Simulation summary

## HfSiTe4 (space group #36)
HSE06 hybrid DFT results
calculated lowest direct bandgap: 0.74 eV
calculated Eg^SOC: 0.59 eV

## Cs2B12Cl12 (space group #202)
HSE06 hybrid DFT results
calculated lowest direct bandgap: 4.77 eV
calculated Eg^SOC: 4.77 eV

## Li4TiSnO6 (space group #5)
HSE06 hybrid DFT results
calculated lowest direct bandgap: 5.11 eV
calculated Eg^SOC: 4.95 eV
calculated minimum vertical band gap in the presence of SOC: 5.10 eV

## NaCuH3 (space group P-1)
HSE06 hybrid DFT results
calculated lowest direct bandgap: 2.78 eV
calculated Eg^SOC: 2.49 eV

## inverse spinel Fe2TiO4 (space group #74)
r²SCAN0 results
calculated lowest direct bandgap: 2.38 eV
measured: Fe2TiO4 (Fd-3m): band gap = 2.12 eV

## NpGeBr6 (space group #12)
HSE06 hybrid DFT results
calculated lowest direct bandgap: 2.06 eV

## ZnBe2Se3 (space group #9)
HSE06 hybrid DFT results
calculated lowest direct bandgap: 3.83 eV

## Ag2GeF6 (space group P21/c)
HSE06 hybrid DFT results
calculated lowest direct bandgap: 4.28 eV
calculated Eg^SOC: 4.11 eV
calculated minimum vertical band gap in the presence of SOC: 4.16 eV

## BaSn2O3 (space group #29)
HSE06 hybrid DFT results
calculated lowest direct bandgap: 1.90 eV
calculated Eg^SOC: 1.86 eV
calculated minimum vertical band gap in the presence of SOC: 1.89 eV

## Sr2UN3 (space group #70)
HSE06 hybrid DFT results
calculated lowest direct bandgap: 2.19 eV

## LaPu2O6 (space group #71)
HSE06 hybrid DFT results
calculated lowest direct bandgap: 0.14 eV

## TlTcBr6 (space group #12)
HSE06 hybrid DFT results
calculated lowest direct bandgap: 0.62 eV